Formula & Space group & System & Method & Remark & Result \\
\hline
K3CaPu2O9 & P-3m1 & - & r2SCAN & - & me* 5.20 m₀ \\
Cs2BaPu3O12 & P-1 & - & r²SCAN+U & - & hull distance 0.0 meV atom⁻¹; volumetric mass density 6.75 g cm⁻³ \\
Cs3Pm2YS6 & C2/m & - & r²SCAN+rVV10 & 4f levels left out & computed minimum vertical gap between the valence and conduction bands 2.68 eV \\
Ca3Ga2P4 & C2/c & at 300 K & r2SCAN & - & frequency at 50% cumulative lattice thermal conductivity 51 cm-1; frequency at 90% cumulative lattice thermal conductivity 158 cm-1 \\
Tl2HgI2F2 & C2/m & - & r²SCAN+rVV10 shifted to the HSE06 gap & - & computed absorption edge offset above Eg 0.44 eV; photon energy at which the direct absorption coefficient reaches 10 μm⁻¹ 3.36 eV; linear absorption coefficient (direct transitions, 589 nm) 0.00 per μm; ideal solar conversion efficiency of a 0.5 micron thick PV cell without phonon-assisted absorption 4.5 % \\
cubic Ir(111)/hexagonal Ru(0001) & - & - & r²SCAN+rVV10 & - & interfacial work of separation 6.30 J m-2; shortest film–substrate distance 2.66 Å; contact potential difference Φ(Ir) − Φ(Ru) 0.502 eV \\
C18H18ClFeN & P-1 & - & r²SCAN+rVV10 shifted to the HSE06 gap & - & long-wavelength refractive index 1.83; optical dielectric constant 3.35; n(589 nm) 1.87; birefringence Δn at long wavelengths 0.260; birefringence at a wavelength of 589 nm 0.300; Abbe number Vd 26 \\
CsCl-type RuSi & Pm-3m & at 300 kelvin & r2SCAN & - & frequency at 50% cumulative lattice thermal conductivity 160 cm-1; frequency at 90% cumulative lattice thermal conductivity 241 cm-1 \\
MgPdAu2 & P4/mmm & - & r2SCAN & - & unscreened plasma energy of the conduction electrons 5.67 eV; minimum unscreened ħω_p over polarizations 4.26 eV; −Re(ε)/Im(ε) at a wavelength of 633 nm 0.81; fraction of incident sunlight absorbed by an opaque specimen 34 %; visible transmittance T_vis at a film thickness of 10 nm 31 %; spectral width of the indefinite-permittivity range 0.00 eV \\
LaZnAsSe & R-3m & - & r²SCAN+rVV10 & - & rms displacement of Se along c at 298 K 0.114 Å; square root of the mean-square displacement (MSD) of Se along an axis normal to c at 298 K 0.110 Å \\
Ca2PdPtZn & Imm2 & - & r2SCAN & - & DOS at EF 0.40 per eV per atom \\
BaAs2S4 & P2_1/c & - & r²SCAN+rVV10 & - & distance between the nearest arsenic and sulfur atoms 2.21 Å; distance between the nearest barium and sulfur atoms 3.10 Å \\
Mg2PH & R-3m & - & HSE06 & - & computed VBM–CBM gap 2.68 eV \\
Ti2AlO & P6_3/mmc & - & PBEsol & - & DOS near EF (about ±0.2 eV) 0.592 states/eV per atom; arithmetic mean of the Voigt and Reuss shear moduli 95.08 GPa; E_VRH 239.2 GPa; second-order elastic constant C11 272.4 GPa; second-order elastic constant C12 80.63 GPa; second-order elastic constant C13 124.2 GPa \\
MnSn3 & Cmce & - & r2SCAN & - & largest on-site spin moment (sphere-integrated) 3.65 μB; stabilization energy of the best altermagnetic state over the best competing magnetic state -48 meV per magnetic atom \\
TiGaAl2 & P4/mmm & - & r2SCAN & - & heat of formation -0.39 eV atom⁻¹ \\